According to r2SCAN+rVV10, Sb2AsS2 [C2/m] has a pressure shift rate of the highest-frequency vibrational mode of 1.8 cm-1/GPa, a −∂ln ν/∂ln V for the topmost phonon mode of 0.17, a minimum mode Grüneisen parameter for frequencies at or above 50 cm-1 of -0.26 and a bulk modulus (K) of 31 GPa.
According to r²SCAN, monoclinic Cu2SiS3 [Cc] has a pressure shift rate of the highest-frequency vibrational mode of 6.1 cm-1/GPa, a −∂ln ν/∂ln V for the topmost phonon mode of 0.97, a minimum mode Grüneisen parameter for frequencies at or above 50 cm-1 of 0.0 and a bulk modulus (K) of 89 GPa.